Computed values

* As3Ga3InP (space group No. 156): revPBE0 computed band-gap energy 1.50 eV
* Br3Fe (space group No. 148): r2SCAN+U+rVV10 maximum phonon frequency 269 1/cm, frequency of the uppermost LO branch as q → 0 265 1/cm, average phonon frequency 129 1/cm, θD (from mean phonon frequency) 248 K, widest gap in the phonon density of states 18 1/cm, zero-point vibrational energy 24.0 meV atom⁻¹